First-principles data

* Ca1 Ga2 Mg2 (No. 139): r2SCAN magnetization M 0.00 μ_B/atom
* ordered Zn0.25Cd0.75O (No. 221): PBE atomic volume 12.8 Å³/atom
* Cr1 Li1 O6 V2 (No. 15): PBE ΔE_f -2.20 eV atom⁻¹
* P1 Sn1 Sr1 (No. 129): MACE-MPA-0 (machine-learned potential) atomic volume 28.9 Å³/atom